cubic GaSb(111)A covered by hexagonal Al₅C₃N(0001) by r2SCAN+rVV10 with HSE06 band edges -> valence offset (film less substrate) -1.57 eV, conduction offset (film less substrate) 0.12 eV
orthorhombic YF₃(010) covered by cubic HfO₂(110) by r2SCAN+rVV10 with HSE06 band edges -> valence offset (film less substrate) 3.34 eV, conduction offset (film less substrate) -1.55 eV